Simulation summary

ordered Cd0.5Zn0.5Te (Cm) was studied in r2SCAN and r2SCAN+rVV10 (remark: signs depend on the cell's orientation), where its Pockels coefficient (r51) equals 3.28 pm/V, its Pockels coefficient (r13) equals 3.08 pm/V, its Pockels coefficient (r11) equals 2.09 pm/V, its Pockels coefficient (r21) equals -2.06 pm/V, its Pockels coefficient (r33) equals -2.05 pm/V and its Pockels coefficient (r62) equals -1.91 pm/V.
NpTi2O6 (C2/m) was studied in r2SCAN+U, where its field gradient Vzz (Ti) equals -1.02 ×10²¹ V/m², its field gradient's asymmetry (Ti) equals 0.15, its quadrupole coupling size (Ti) equals 6.08 MHz and its highest NQR line (Ti) equals 1.30 MHz.
Within SevenNet-0 (machine-learned potential), CaSnS2 (P4/mmm) (-3% biaxial strain in the (001) plane) is found to have an energy relative to the unstrained cell of 15.80 meV/atom and a mean in-plane stress, positive in tension of -3.760 GPa.
the molybdenum disilicide/silicon(111) contact, with N segregated at the interface was studied in DFT (r2SCAN), where its interface energy equals 1.31 J/m².
Within DFT (r2SCAN), wolframite-type magnesium molybdate is found to have an energy of formation of -2.50 eV per atom. When MgMoO4 (C2/m) is measured, the formation enthalpy is -341.2 kcal/mol (298 K, EMF).
Holes in SrCuTeF (P4/nmm) was studied in r2SCAN with spin–orbit coupling, where its Seebeck coefficient at 900 K (doping 1e+18 per cm³) equals 660 μV/K, its Seebeck coefficient at 900 K (doping 1e+19 per cm³) equals 463 μV/K, its Seebeck coefficient at 900 K (doping 1e+20 per cm³) equals 272 μV/K and its Seebeck coefficient at 900 K (doping 1e+21 per cm³) equals 120 μV/K.
Within LDA+U, cubic CaVO3 (Pm-3m) is found to have a net moment of 0.20 μB per atom.
Within DFT-PBEsol, In2Al5As4P3 (R3m) is found to have a lowest optical phonon at the zone centre (negative if imaginary) of 32.96 cm⁻¹.
CdHgZn6Te8 (Cm) (+3% uniaxial strain along [010]) was studied in PBEsol0, where its computed band gap equals 1.91 eV.
beta-krypton difluoride (P42/mnm) (at 2 GPa) was studied in B1WC, where its computed smallest direct gap equals 4.982 eV.
rhombohedral lanthanum chromite was studied in WC (remark: not the ground state), where its net moment equals 0.60 μB per atom.
A sheet of TlCrO2Cl2 (Pmm2) (1 layer) was studied in vdW-DF2, where its cleavage energy equals 0.22 J/m².
Within r2SCAN+rVV10 with HSE06 band edges, Pn-3m Cu2O(110) on P-4m2 CdZnTe2(001) [zincblende (100)] is found to have a valence offset (film less substrate) of -0.02 eV and a conduction offset (film less substrate) of 0.40 eV.
Al2Si2O7 (P21/c) was studied in hybrid DFT (HSE06), where its computed band gap equals 7.16 eV.
Within r2SCAN+U, low-temperature tetragonal (LTT) Nd2NiO4 is found to have a net moment without 4f moments of 0.00 μB per formula unit.
SrPdAuSi2 (I-4m2) was studied in DFT (r2SCAN), where its unscreened plasma energy of free electrons equals 5.38 eV, its least unscreened plasma energy over polarisations equals 5.09 eV, its lowest plasmon equals 14.33 eV, its plasmonic quality −ε1/ε2 at 633 nm equals 0.39, its sunlight absorbed by an opaque piece equals 41 % and its daylight through a 10 nm film equals 43 %.
Within r2SCAN with HSE06 band edges, a Zn vacancy in ordered ZnSe0.2S0.8 (I-4m2) (site 4e at 0 0 0.2) (remark: further charges may be stable) is found to have a zero phonon line (electron capture at charge -1) of 1.69 eV, a relaxation energy (electron capture at charge -1) of 0.37 eV, a mean phonon energy (electron capture at charge -1) of 21 meV, a lower bound on the Huang Rhys factor (electron capture at charge -1) of 17.3, a classical barrier to nonradiative capture (electron capture at charge -1) of 1.18 eV and an emission peak if radiative (electron capture at charge -1) of 1.32 eV.
Within DFT (r2SCAN), ZrPt4Al3 (R-3m) is found to have a resistivity times mean free path along worst axis of 21.2 ×10⁻¹⁶ Ω m².
La2RuInC (P4/mmm) was studied in DFT (r2SCAN), where its absorption of a small sphere in water (400 to 700 nm) equals 21 μm²/μm³ and its absorption of a small sphere in water (700 to 1350 nm) equals 5.6 μm²/μm³.
Within DFT (r2SCAN), the 119Sn Mössbauer spectrum of Sr12Sn4N3 (P4/mmm) is found to have a mean isomer shift against CaSnO3 or SnO2 of 1.88 mm/s.
Within hybrid DFT (HSE06), Cd3HgSTe3 (R3m) is found to have a computed band gap of 0.61 eV.
Within DFT (r2SCAN), Y2ZnS4 (Pnma) is found to have a gap slope with pressure of -19.3 meV/GPa, a computed gap slope with log volume of 1.35 eV, a computed least direct gap slope with log volume of 1.35 eV and a hydrostatic bulk modulus of 70.2 GPa.
LaY3Ni2 (C2/m) was studied in DFT (r2SCAN), where its electrons per atom (filled shells, La 5d) equals 2.5, its band centre from the Fermi level (filled shells, La 5d) equals -1.62 eV, its electrons per atom (filled shells, La 4f) equals 0.2, its band centre from the Fermi level (filled shells, La 4f) equals -1.43 eV, its electrons per atom (filled shells, Y 4d) equals 2.0 and its band centre from the Fermi level (filled shells, Y 4d) equals -1.36 eV.
BaSb2O6 (barium antimonate) (P4/mmm) (-2% biaxial strain in the (001) plane) was studied in DFT (r2SCAN), where its strain normal to the (001) plane equals 1.506 %.
NiRh3Ga2 (P4/mmm) was studied in DFT (r2SCAN), where its colour CIELAB (L*) equals 82, its colour CIELAB (a*) equals 0.00, its colour CIELAB (b*) equals 2 and its colour CIELAB (C*) equals 2.
Pd3PtIn2 (Cmmm) was studied in DFT (r2SCAN), where its colour CIELAB (L*) equals 80, its colour CIELAB (a*) equals 1, its colour CIELAB (b*) equals 4 and its colour CIELAB (C*) equals 4.
NiZnAl (P42/mmc) was studied in DFT (LDA), where its energy of formation equals -0.36 eV per atom.
Within r2SCAN+rVV10, Cs3Pd2Cl7 (I4/mmm) is found to have an energy above hull of 0.0 meV/atom, a cohesive energy of 3.29 eV/atom and a density of 4.26 g/cm³.
Within r2SCAN+rVV10, AuGaSe2 (I-42m) is found to have an isochoric specific heat at 298 K of 0.224 J/(g K).
PNF2 (Cmc21) was studied in hybrid DFT (HSE06), where its computed least direct gap equals 7.66 eV and its computed band gap with spin-orbit coupling equals 7.66 eV.
BaPdGa6 (P4/mmm) was studied in DFT (r2SCAN), where its bulk modulus equals 68 GPa.
La4Se3O4 (Amm2) (-2.4% biaxial strain in the (010) plane, other dimensions held) was studied in DFT-PBEsol (remark: without LO-TO splitting), where its top optical phonon equals 494 cm⁻¹.